Crystal, Space group, System, Method, Remark, Result, experiment
Hf₂N₂S, "Immm, no. 71", -, evGW0 from r2SCAN, -, least direct gap by evGW0 3.46 eV, -
ZnS (zinc sulfide), "R3m, no. 160", -, r2SCAN+rVV10, -, calculated band gap 2.71 eV, ZnS (phase not stated): band gap 3.54 eV (298 K)
TiSn₂O₆, "P3̄1m, no. 162", on the lattice of ZrSn2O6, DFT-LDA, -, static dielectric constant 87.5, -
CuInS₂(101) [I4̄2d]/C(111) [Fd3̄m] stack, -, -, r2SCAN+rVV10, -, shortest distance across 1.85 Å, -
Fe(110) [Im3̄m]/MgF₂(100) [P4₂/mnm] stack, -, -, r2SCAN+rVV10, -, shortest distance across 2.11 Å; interface dipole 0.241 eV, -
NaV(SO₄)₂, "C2/m, no. 12", -, r2SCAN+U, -, energy above hull 0.0 meV/atom; density 2.99 g/cm³, -
La₄Pb₃, "I4̄3d, no. 220", -, r2SCAN meta-GGA, -, interband ε2 (0.5 eV) 22; interband ε2 (0.75 eV) 35; interband ε2 (1 eV) 29; interband ε2 (1.25 eV) 20; interband ε2 (1.5 eV) 17; interband ε2 (2 eV) 17, -
Sr₂Pd₃Ge₂, "C2/m, no. 12", -, r2SCAN meta-GGA, -, bulk modulus 65 GPa, -
Nd₂GeB₂O₈, "Pbcn, no. 60", -, r2SCAN shifted to the HSE06 gap, 4f levels left out, onset of direct absorption at 1 per μm 6.86 eV; calculated onset above band gap 0.30 eV; onset of direct absorption at 10 per μm 7.37 eV; direct absorption at 589 nm 0.00 per μm; efficiency of an ideal solar cell 0.5 μm thick by direct absorption 0.0 %, -
Ba₂ZnAs₂, "Ibam, no. 72", -, r2SCAN+rVV10, -, formation energy -1.17 eV/atom, -
"crystalline MoZrN₂ gate on HfO₂, with 7 interfacial O atoms per nm²", -, -, r2SCAN meta-GGA, a learned potential made the glass; this method failed its lab check, effective work function 5.011 eV, -
fluorite-type cobalt(II) fluoride, -, -, r2SCAN+U, -, mean spins with what they induce (Co) 3 μB, -
LiNbIrIn, "F4̄3m, no. 216", -, PET-OMAD-S (machine-learned potential), -, bulk modulus 160 GPa, -
SnSTe, "P6̄m2, no. 187", -, r2SCAN+rVV10, -, density 5.805 g/cm³; mean distance to the nearest neighbour 2.843 Å; lattice constant a 3.653 Å; lattice constant c 13.78 Å; mean distance from the Sn site to its 6 nearest neighbours 2.843 Å, -
Ag₂Cr₂AsS₆, "C2/m, no. 12", -, r2SCAN and PBEsol+U, -, strongest infrared line 248 cm-1; strongest infrared line's intensity 587 km/mol; total infrared intensity 3131 km/mol; highest polar longitudinal frequency 396 cm-1, -
ZnSnAsP, "R3m, no. 160", at 300 K, r2SCAN meta-GGA, -, median free path (heat carriers) 280 nm; median speed (heat carriers) 2.3 km/s; median lifetime (heat carriers) 110 ps, -